[r²SCAN] Yb₃P₆O₆N₈ (P-3, #147), evaluated at temperature T = 600 K: lattice thermal conductivity = 1.2 W m-1 K-1, lattice thermal conductivity κl in the absence of isotopic disorder = 1.3 W m-1 K-1, κ_lat (grain size 100 nm) = 1.2 W m-1 K-1, thermal diffusivity α (lattice only) = 0.41 mm²/s, isochoric volumetric heat capacity = 3.05 MJ/(m³ K), heat-capacity-weighted anharmonic phonon linewidth as a percentage of frequency = 7.9
[r²SCAN] coesite (SiO₂), evaluated at temperature T = 300 K: lattice thermal conductivity = 8.7 W m-1 K-1, lattice thermal conductivity κl in the absence of isotopic disorder = 8.7 W m-1 K-1, κ_lat (grain size 100 nm) = 5.9 W m-1 K-1, thermal diffusivity α (lattice only) = 4.1 mm²/s, isochoric volumetric heat capacity = 2.14 MJ/(m³ K), heat-capacity-weighted anharmonic phonon linewidth as a percentage of frequency = 1.2; vs lab value: SiO2 (amorphous, fused silica (transparent)): thermal conductivity = 1.38 W/(m K)
[r²SCAN] Ba2Si3O8 (P21/c), at 300 K: lattice thermal conductivity = 1.6 W m-1 K-1, lattice thermal conductivity κl in the absence of isotopic disorder = 1.6 W m-1 K-1, κ_lat (grain size 100 nm) = 1.4 W m-1 K-1, thermal diffusivity α (lattice only) = 0.89 mm²/s, isochoric volumetric heat capacity = 1.79 MJ/(m³ K), heat-capacity-weighted anharmonic phonon linewidth as a percentage of frequency = 3.0
[r²SCAN] CuTi₂O₂(PO₄)₂ (P2₁/c, #14), evaluated at temperature T = 600 K: lattice thermal conductivity κL in the a direction = 2.3 W m-1 K-1, b-axis lattice thermal conductivity = 2.5 W m-1 K-1, lattice thermal conductivity κl in the c direction = 2.0 W m-1 K-1
[r²SCAN] Li2CdSiO4 (Pnma), at 600 K: lattice thermal conductivity = 3.0 W m-1 K-1, lattice thermal conductivity κl in the absence of isotopic disorder = 3.1 W m-1 K-1, κ_lat (grain size 100 nm) = 2.4 W m-1 K-1, thermal diffusivity α (lattice only) = 0.91 mm²/s, isochoric volumetric heat capacity = 3.36 MJ/(m³ K), heat-capacity-weighted anharmonic phonon linewidth as a percentage of frequency = 4.4
[r²SCAN+rVV10] CsDyZnSe₃ (Cmcm, #63), evaluated at temperature T = 300 K: lattice thermal conductivity κL in the a direction = 2.6 W m-1 K-1, b-axis lattice thermal conductivity = 0.69 W m-1 K-1, lattice thermal conductivity κl in the c direction = 1.4 W m-1 K-1
[r²SCAN] MgIn2SnO6 (R3), at 300 K: lattice thermal conductivity = 11 W m-1 K-1, lattice thermal conductivity κl in the absence of isotopic disorder = 11 W m-1 K-1, κ_lat (grain size 100 nm) = 5.3 W m-1 K-1, thermal diffusivity α (lattice only) = 4.1 mm²/s, isochoric volumetric heat capacity = 2.68 MJ/(m³ K), heat-capacity-weighted anharmonic phonon linewidth as a percentage of frequency = 1.5
[r²SCAN] CaSnO₂S (P4mm, #99), evaluated at temperature T = 300 K: lattice thermal conductivity κL in the a direction = 16 W m-1 K-1, b-axis lattice thermal conductivity = 16 W m-1 K-1, lattice thermal conductivity κl in the c direction = 9.4 W m-1 K-1
[r²SCAN] KLiSi2O5 (P21), at 300 K: lattice thermal conductivity = 2.5 W m-1 K-1, lattice thermal conductivity κl in the absence of isotopic disorder = 2.5 W m-1 K-1, κ_lat (grain size 100 nm) = 2.2 W m-1 K-1, thermal diffusivity α (lattice only) = 1.2 mm²/s, isochoric volumetric heat capacity = 2.10 MJ/(m³ K), heat-capacity-weighted anharmonic phonon linewidth as a percentage of frequency = 2.7
[r²SCAN] La₂O₂Se (P-3m1, #164), evaluated at temperature T = 300 K: lattice thermal conductivity κL in the a direction = 11 W m-1 K-1, b-axis lattice thermal conductivity = 11 W m-1 K-1, lattice thermal conductivity κl in the c direction = 8.5 W m-1 K-1
[r²SCAN] ZnB4O7 (Cmcm), at 600 K: lattice thermal conductivity κL in the a direction = 9.9 W m-1 K-1, b-axis lattice thermal conductivity = 11 W m-1 K-1, lattice thermal conductivity κl in the c direction = 11 W m-1 K-1
[r²SCAN] SnP₂N₄ (Cmm2, #35), evaluated at temperature T = 300 K: lattice thermal conductivity κL in the a direction = 13 W m-1 K-1, b-axis lattice thermal conductivity = 12 W m-1 K-1, lattice thermal conductivity κl in the c direction = 14 W m-1 K-1
[r²SCAN] NaTmS2 (R-3m), at 300 K: lattice thermal conductivity κL in the a direction = 5.6 W m-1 K-1, b-axis lattice thermal conductivity = 5.6 W m-1 K-1, lattice thermal conductivity κl in the c direction = 2.3 W m-1 K-1
[r²SCAN] wurtzite AlP (P63mc), at 600 K: lattice thermal conductivity = 39 W m-1 K-1, lattice thermal conductivity κl in the absence of isotopic disorder = 39 W m-1 K-1, κ_lat (grain size 100 nm) = 20 W m-1 K-1, thermal diffusivity α (lattice only) = 20 mm²/s, isochoric volumetric heat capacity = 1.91 MJ/(m³ K), heat-capacity-weighted anharmonic phonon linewidth as a percentage of frequency = 0.78
[r²SCAN] RbY₂CuS₄ (Cmcm, #63), evaluated at temperature T = 300 K: lattice thermal conductivity = 3.1 W m-1 K-1, lattice thermal conductivity κl in the absence of isotopic disorder = 3.1 W m-1 K-1, κ_lat (grain size 100 nm) = 2.1 W m-1 K-1, thermal diffusivity α (lattice only) = 1.9 mm²/s, isochoric volumetric heat capacity = 1.65 MJ/(m³ K), heat-capacity-weighted anharmonic phonon linewidth as a percentage of frequency = 1.9
[r²SCAN] LiZrNiGa (F-43m), at 300 K: lattice thermal conductivity = 21 W m-1 K-1, lattice thermal conductivity κl in the absence of isotopic disorder = 26 W m-1 K-1, κ_lat (grain size 100 nm) = 14 W m-1 K-1, thermal diffusivity α (lattice only) = 8.1 mm²/s, isochoric volumetric heat capacity = 2.61 MJ/(m³ K), heat-capacity-weighted anharmonic phonon linewidth as a percentage of frequency = 0.25
[r²SCAN] Ca3MoN4 (Pmn21), at 300 K: lattice thermal conductivity κL in the a direction = 9.8 W m-1 K-1, b-axis lattice thermal conductivity = 7.1 W m-1 K-1, lattice thermal conductivity κl in the c direction = 14 W m-1 K-1
[r²SCAN+U] CoCr(BO3)2 (R-3), at 300 K: lattice thermal conductivity = 47 W m-1 K-1, lattice thermal conductivity κl in the absence of isotopic disorder = 47 W m-1 K-1, κ_lat (grain size 100 nm) = 25 W m-1 K-1, thermal diffusivity α (lattice only) = 16 mm²/s, isochoric volumetric heat capacity = 2.91 MJ/(m³ K), heat-capacity-weighted anharmonic phonon linewidth as a percentage of frequency = 0.62
[r²SCAN] SrTb₂O₄ (Pnma, #62), evaluated at temperature T = 300 K: lattice thermal conductivity = 4.0 W m-1 K-1, lattice thermal conductivity κl in the absence of isotopic disorder = 4.0 W m-1 K-1, κ_lat (grain size 100 nm) = 3.0 W m-1 K-1, thermal diffusivity α (lattice only) = 1.7 mm²/s, isochoric volumetric heat capacity = 2.37 MJ/(m³ K), heat-capacity-weighted anharmonic phonon linewidth as a percentage of frequency = 2.9
[r²SCAN+rVV10] Nb2Te3 (C2/m), at 600 K (remark: metallic, and in good metals electrons carry most of the heat; the lattice part leaves out scattering by electrons, so may be too high): lattice thermal conductivity = 1.3 W m-1 K-1, lattice thermal conductivity κl in the absence of isotopic disorder = 1.3 W m-1 K-1, κ_lat (grain size 100 nm) = 1.0 W m-1 K-1, thermal diffusivity α (lattice only) = 0.76 mm²/s, isochoric volumetric heat capacity = 1.65 MJ/(m³ K), heat-capacity-weighted anharmonic phonon linewidth as a percentage of frequency = 3.4
[r²SCAN+rVV10] MgZnSe2 (P-4m2), at 300 K: lattice thermal conductivity κL in the a direction = 16 W m-1 K-1, b-axis lattice thermal conductivity = 16 W m-1 K-1, lattice thermal conductivity κl in the c direction = 14 W m-1 K-1
[r²SCAN] TaO₂ (Pbca, #61), evaluated at temperature T = 600 K: lattice thermal conductivity κL in the a direction = 5.0 W m-1 K-1, b-axis lattice thermal conductivity = 4.9 W m-1 K-1, lattice thermal conductivity κl in the c direction = 5.2 W m-1 K-1
[r²SCAN] Y3InS6 (Pnnm), at 600 K: lattice thermal conductivity = 0.98 W m-1 K-1, lattice thermal conductivity κl in the absence of isotopic disorder = 0.99 W m-1 K-1, κ_lat (grain size 100 nm) = 0.93 W m-1 K-1, thermal diffusivity α (lattice only) = 0.52 mm²/s, isochoric volumetric heat capacity = 1.89 MJ/(m³ K), heat-capacity-weighted anharmonic phonon linewidth as a percentage of frequency = 6.0
[r²SCAN+U] FeIn(AsO4)2 (I-4m2), at 600 K: lattice thermal conductivity = 2.1 W m-1 K-1, lattice thermal conductivity κl in the absence of isotopic disorder = 2.1 W m-1 K-1, κ_lat (grain size 100 nm) = 2.0 W m-1 K-1, thermal diffusivity α (lattice only) = 0.64 mm²/s, isochoric volumetric heat capacity = 3.28 MJ/(m³ K), heat-capacity-weighted anharmonic phonon linewidth as a percentage of frequency = 7.6